Computed values

formula; symmetry; case; method; result
Ca2La4N6Ni3; #71; double counting: fixed, bands: pbesol, kelvin: 600; PBEsol+DMFT at 600 K with a fixed double counting; DMFT magnetic-ion character of the band-edge states (lesser of the two edge values, 0 if there is no gap or a broad band defines it) 0.00 %
Fe6GaNiRh4; #10; double counting: fixed, bands: pbesol, kelvin: 600; PBEsol+DMFT at 600 K with a fixed double counting; "DMFT magnetic-ion character of the band-edge states (lesser of the two edge values, 0 if there is no gap or a broad band defines it) 0.00 %; mean persistent Fe moment (DMFT) 2.62 μ_B"
Al9Co2; #14; -; r2SCAN+DMFT at 600 K with a fixed double counting; DMFT magnetic-ion character of the band-edge states (lesser of the two edge values, 0 if there is no gap or a broad band defines it) 0.00 %
Ta3NiB3; Cmcm; -; r2SCAN+DMFT at 600 K with a fixed double counting; DMFT magnetic-ion character of the band-edge states (lesser of the two edge values, 0 if there is no gap or a broad band defines it) 0.00 %
B2Mn2Si; #65; -; PBEsol+DMFT at 600 K with a fixed double counting; DMFT magnetic-ion character of the band-edge states (lesser of the two edge values, 0 if there is no gap or a broad band defines it) 0.00 %
Li2O3Ru; #12; -; PBEsol+DMFT at 600 K; DMFT magnetic-ion character of the band-edge states (lesser of the two edge values, 0 if there is no gap or a broad band defines it) 0.00 %